Simulation summary

We ran r²SCAN on BiPt9Sc2 in P4/mmm and found that its volume per atom is 16.4 A^3/atom.
We ran r²SCAN+rVV10 on Br2O2Pb4S in C2/m and found that its electron m* (∥ b) is 0.22 m_e, its effective mass of electrons at an angle of 21° to [10−1] is 0.26 m_e and its effective mass of electrons at an angle of 19° to [101] is 0.56 m_e.
When Fe3GaIn2 in P4/mmm is calculated with GGA-PBEsol (remark: doubtful), the total magnetic moment per atom is 0.95 μ_B/atom.
When Au2PdZr in Pmmn is calculated with r²SCAN, the shear modulus μ is 49.1 GPa, the elastic modulus (E) is 134 GPa, the Poisson's coefficient ν is 0.36, the ρ is 14 g/cm3, the bulk modulus of elasticity is 162 GPa and the universal anisotropic index is 0.81.